DFT results

RS-DDH gives F₃K₃O₃W in R3 a calculated largest spacing between adjacent energy levels near the Fermi level of 8.584 eV and a calculated E_LUMO − E_HOMO of 8.584 eV. As measured, F3K3O3W (phase not stated) has a band gap of 4.3 eV (single crystal, inter-band transition energy).
MACE-MPA-0 (machine-learned potential) gives Li2Tl2STe3 in C2 a ΔHf of -0.51 eV per atom.
r2SCAN meta-GGA predicts that MgSc2Ta3N6 in C2/m has a mean Bader effective charge QB of Mg of 1.73 e, a mean Bader effective charge QB of Sc of 1.80 e, a mean Bader effective charge QB of Ta of 2.08 e and a mean Bader effective charge QB of N of -1.93 e.
PET-OMAD-S (machine-learned potential) gives strontium cadmium silicide (Sr₂CdSi) in Amm2 a θD from elastic constants of 225.3 K.